DFT results

## rhombohedral potassium iridium fluoride KIrF₆ (R3̄, rhombohedral)
DFT (r2SCAN) results
mean K Bader volume: 19.3 Å³
mean Ir Bader volume: 10.7 Å³
mean F Bader volume: 14.4 Å³

## trigonal ordered LaAgSn₀.₅Si₀.₅ (P3m1, trigonal)
DFT (r2SCAN) results
mean La Bader volume: 23.3 Å³
mean Ag Bader volume: 23.9 Å³
mean Sn Bader volume: 30.5 Å³
mean Si Bader volume: 26.9 Å³

## CsTlGeSeS2 (C2/m)
r²SCAN+rVV10 results
mean Cs Bader volume: 37.6 Å³
mean Tl Bader volume: 32.8 Å³
mean Ge Bader volume: 13.7 Å³
mean Se Bader volume: 37.5 Å³
mean S Bader volume: 32.0 Å³

## columbite-type MgO₆V₂
DFT (r2SCAN) results
mean Mg Bader volume: 4.7 Å³
mean V Bader volume: 6.4 Å³
mean O Bader volume: 12.2 Å³

## orthorhombic Er-Ni-Sn compound ErNiSn (Pnma, orthorhombic)
DFT (r2SCAN) results
mean Er Bader volume: 16.3 Å³
mean Ni Bader volume: 18.0 Å³
mean Sn Bader volume: 24.7 Å³

## monoclinic cesium thallium mercury sulfide CsTlHgS₂ (P2/c, monoclinic)
r²SCAN+rVV10 results
mean Cs Bader volume: 39.0 Å³
mean Tl Bader volume: 29.2 Å³
mean Hg Bader volume: 24.8 Å³
mean S Bader volume: 32.5 Å³

## triclinic C₄H₅N₃I₂ (P1̄, triclinic)
r²SCAN+rVV10 results
mean C Bader volume: 9.4 Å³
mean H Bader volume: 6.6 Å³
mean N Bader volume: 12.2 Å³
mean I Bader volume: 42.9 Å³

## monoclinic Ba-Cu-Ga compound Ba₃Cu₄Ga₂ (C2/m, monoclinic)
DFT (r2SCAN) results
mean Ba Bader volume: 30.6 Å³
mean Cu Bader volume: 21.7 Å³
mean Ga Bader volume: 25.2 Å³

## monoclinic CdO₃S (P2₁/c, monoclinic)
DFT (r2SCAN) results
mean Cd Bader volume: 14.7 Å³
mean S Bader volume: 11.0 Å³
mean O Bader volume: 14.6 Å³

## tetragonal Mg-Mn-Pd compound MgMnPd₁₄ (P4/mmm, tetragonal)
DFT (r2SCAN) results
mean Mg Bader volume: 5.2 Å³
mean Mn Bader volume: 10.7 Å³
mean Pd Bader volume: 16.0 Å³

## cubic magnesium indium selenide MgIn₅Se₈ (F4̄3m, cubic)
r²SCAN+rVV10 results
mean Mg Bader volume: 7.2 Å³
mean In Bader volume: 18.4 Å³
mean Se Bader volume: 33.8 Å³

## RhZn5 (Immm)
DFT (r2SCAN) results
mean Rh Bader volume: 17.8 Å³
mean Zn Bader volume: 12.7 Å³

## tetragonal ordered La₃In₀.₇₅Al₀.₂₅ (P4/mmm, tetragonal)
DFT (r2SCAN) results
mean La Bader volume: 29.8 Å³
mean In Bader volume: 40.7 Å³
mean Al Bader volume: 37.0 Å³

## tetragonal Rh-Ir-Pt compound RhIr₂Pt (P4mm, tetragonal)
DFT (r2SCAN) results
mean Rh Bader volume: 13.4 Å³
mean Ir Bader volume: 14.3 Å³
mean Pt Bader volume: 15.5 Å³

## ScCoRuSi2 (I-4m2)
DFT (r2SCAN) results
mean Sc Bader volume: 11.2 Å³
mean Co Bader volume: 13.8 Å³
mean Ru Bader volume: 20.2 Å³
mean Si Bader volume: 13.9 Å³

## hexagonal Y-Pd-In compound YPd₂In (P6₃/mmc, hexagonal)
DFT (r2SCAN) results
mean Y Bader volume: 15.4 Å³
mean Pd Bader volume: 22.3 Å³
mean In Bader volume: 20.6 Å³

## tetragonal Ca-Ag-Au compound CaAg₄Au₄ (I4/mmm, tetragonal)
DFT (r2SCAN) results
mean Ca Bader volume: 11.8 Å³
mean Ag Bader volume: 17.1 Å³
mean Au Bader volume: 21.3 Å³

## triclinic C₁₆H₁₄O₂S (P1̄, triclinic)
r²SCAN+rVV10 results
mean C Bader volume: 10.4 Å³
mean H Bader volume: 6.1 Å³
mean O Bader volume: 16.8 Å³
mean S Bader volume: 26.1 Å³

## tetragonal Mo-Ni-Zn compound MoNi₁₅Zn₄ (P4/mmm, tetragonal)
DFT (r2SCAN) results
mean Mo Bader volume: 12.5 Å³
mean Ni Bader volume: 11.2 Å³
mean Zn Bader volume: 10.5 Å³

## monoclinic GeRhTe (P2₁, monoclinic)
DFT (r2SCAN) results
mean Rh Bader volume: 18.0 Å³
mean Ge Bader volume: 17.7 Å³
mean Te Bader volume: 24.7 Å³

## tetragonal magnesium silver antimonide MgAg₂Sb (I4/mmm, tetragonal)
DFT (r2SCAN) results
mean Mg Bader volume: 6.5 Å³
mean Ag Bader volume: 21.8 Å³
mean Sb Bader volume: 29.9 Å³

## La3Ag3Al (C2/m)
DFT (r2SCAN) results
mean La Bader volume: 26.8 Å³
mean Ag Bader volume: 30.1 Å³
mean Al Bader volume: 18.5 Å³

## tetragonal Ag₂H₁₂N₄O₄S (P4̄2₁c, tetragonal)
r²SCAN+rVV10 results
mean Ag Bader volume: 25.3 Å³
mean O Bader volume: 16.1 Å³
mean N Bader volume: 15.9 Å³
mean H Bader volume: 2.9 Å³
mean S Bader volume: 3.7 Å³

## Ag3NbTe2S2 (Cmm2)
r²SCAN+rVV10 results
mean Ag Bader volume: 23.2 Å³
mean Nb Bader volume: 15.2 Å³
mean Te Bader volume: 41.9 Å³
mean S Bader volume: 29.7 Å³

## Hf2Ni3CuIn2 (P3m1)
DFT (r2SCAN) results
mean Hf Bader volume: 14.4 Å³
mean Ni Bader volume: 15.4 Å³
mean Cu Bader volume: 15.1 Å³
mean In Bader volume: 18.3 Å³

## Ac2MgMnS6 (P21/c)
DFT (r2SCAN) results
mean Mg Bader volume: 5.6 Å³
mean Mn Bader volume: 9.3 Å³
mean Ac Bader volume: 23.7 Å³
mean S Bader volume: 26.6 Å³

## hexagonal AuN₂SbTi₄ (P6̄m2, hexagonal)
DFT (r2SCAN) results
mean Ti Bader volume: 9.6 Å³
mean Au Bader volume: 24.4 Å³
mean Sb Bader volume: 24.6 Å³
mean N Bader volume: 12.0 Å³

## orthorhombic Fe-Ni-Rh compound Fe₅NiRh₆ (Cmmm, orthorhombic)
DFT (r2SCAN) results
mean Fe Bader volume: 10.2 Å³
mean Ni Bader volume: 11.0 Å³
mean Rh Bader volume: 16.3 Å³

## trigonal Nb₃S₄Se₂ (P3m1, trigonal)
r²SCAN+rVV10 results
mean Nb Bader volume: 13.0 Å³
mean Se Bader volume: 27.0 Å³
mean S Bader volume: 24.6 Å³

## orthorhombic Sr-In compound SrIn₃ (Cmcm, orthorhombic)
DFT (r2SCAN) results
mean Sr Bader volume: 21.4 Å³
mean In Bader volume: 31.5 Å³

## monoclinic nickel iridium antimonide NiIrSb₆ (C2/m, monoclinic)
r²SCAN+rVV10 results
mean Ni Bader volume: 14.1 Å³
mean Ir Bader volume: 22.6 Å³
mean Sb Bader volume: 26.5 Å³

## tetragonal Sc-Co-Ni compound Sc₄Co₃Ni (P4/mmm, tetragonal)
DFT (r2SCAN) results
mean Sc Bader volume: 10.8 Å³
mean Co Bader volume: 20.3 Å³
mean Ni Bader volume: 20.8 Å³